When Sc2TeSe3 in Cm is calculated with HSE06 hybrid DFT, the unit cell volume is 274.7 Å³ and the number of formula units Z is 2.
We ran r2SCAN meta-GGA on ordered BeTe₀.₆Se₀.₄ in C2 and found that its unit-cell volume (20 atoms) is 408.2 Å³ and its volume per atom is 20.41 Å³.
When Zr2AgIn in Pmmm is calculated with GGA-PBEsol, the unit cell volume is 80.60 Å³ and the number of atoms in the cell is 4.
When BaLaNSe in Pca2₁ is calculated with HSE06 hybrid DFT, the unit cell volume is 485.1 Å³ and the number of formula units Z is 4.
When AgPbOBr in P4/nmm is calculated with r2SCAN+rVV10, the conventional cell volume (Z = 2) is 211.4 Å³.
When Fe₂MnNi in P2/m is calculated with GGA-PBEsol (remark: doubtful), the cell volume is 41.53 Å³ and the number of atoms in the cell is 4.
We ran GGA-PBE on SiC in P3m1 and found that its unit cell volume is 128.5 Å³, its number of formula units Z is 6 and its volume per atom is 10.71 Å³.
When BaTaSe₃ in P6₃/mmc is calculated with r2SCAN meta-GGA, the volume of the unit cell is 266.7 Å³, the number of atoms in the cell is 10 and the volume per atom is 26.67 Å³.
We ran r2SCAN meta-GGA on Bi4Se4IBr3 in Pm and found that its conventional cell volume is 392.8 Å³ and its number of formula units Z is 1.
We ran EAM (force field) on MoPt in P4/mmm and found that its volume of the unit cell is 31.59 Å³ and its number of formula units Z is 1.
When As2S2Se in R-3m is calculated with rev-vdW-DF2, the conventional cell volume (hexagonal axes) is 320.5 Å³ and the number of formula units Z is 3.
When BaCa₃Rh₃H₁₂ in R-3m is calculated with GGA-PBEsol, the volume of the unit cell (hexagonal axes, 57 atoms) is 603.1 Å³ and the volume per atom is 10.58 Å³.